DFT results

crystal	symmetry	method	result
Sc1 Sn1 Te3	P2₁/m, monoclinic	r2SCAN+rVV10	distance to the convex hull 76 meV per atom; cohesive energy (E_coh) 3.80 eV per atom; Fermi-level density of states 0.55 per eV per atom; bare Sommerfeld coefficient 6.50 mJ/(mol K²); crystal density 5.77 g/cm3; ΔE_f with SOC -0.756 eV per atom
Si6 V1 W2	C222, orthorhombic	r2SCAN meta-GGA	distance to the convex hull 32 meV per atom; cohesive energy (E_coh) 5.73 eV per atom; Fermi-level density of states 0.24 per eV per atom; bare Sommerfeld coefficient 5.13 mJ/(mol K²); crystal density 8.28 g/cm3; ΔE_f with SOC -0.315 eV per atom
C15 Er12 Re5	P-62m, hexagonal	r2SCAN meta-GGA	distance to the convex hull 31 meV per atom; Fermi-level density of states 0.19 per eV per atom; bare Sommerfeld coefficient 14.7 mJ/(mol K²); crystal density 10.55 g/cm3; μ_net without 4f moments 0.67 μB per formula unit; ΔE_f with SOC -0.529 eV per atom
Cu4 Zn1	I4/m, tetragonal	r2SCAN meta-GGA	distance to the convex hull 3 meV per atom; cohesive energy (E_coh) 3.47 eV per atom; Fermi-level density of states 0.27 per eV per atom; bare Sommerfeld coefficient 3.25 mJ/(mol K²); crystal density 8.98 g/cm3